Computed values

## (100)-oriented CuAuRb2Te2 surface (#12), 8.0 Å film
r²SCAN results
surface EA: 1.92 eV

## NiBi2F8, sheet
PBEsol results
EA: 6.08 eV

## (101)-oriented SnSr2 surface (#62), terminated by Sn over Sr, from the bulk band edges
HSE06 results
surface EA: 2.48 eV

## (010)-oriented brannerite-type V2CuO6 surface (#12), terminated by a half layer of V2CuO6 over V2CuO6, from the bulk band edges
r²SCAN results
surface EA: 6.07 eV